Computed values

We ran r2SCAN with HSE06 band edges on a chromium-on-magnesium substitution (Cr_Mg) in ordered Mg0.75Hg0.25S [P-43m, no. 215] (in the growth that favours it most) (remark: further charges may be stable) and found that its formation energy (charge +3, Fermi level at VBM) is -0.62 eV, its formation energy (charge +2, Fermi level at VBM) is -0.94 eV, its formation energy (charge +1, Fermi level at VBM) is -0.17 eV, its formation energy (charge 0, Fermi level at VBM) is 1.44 eV and its formation energy (charge -1, Fermi level at VBM) is 4.44 eV.

We ran DFT (r2SCAN) on ordered Na1.5Li0.5HfO3 [C2/m, no. 12] and found that its m_e* is 1.20 m_e.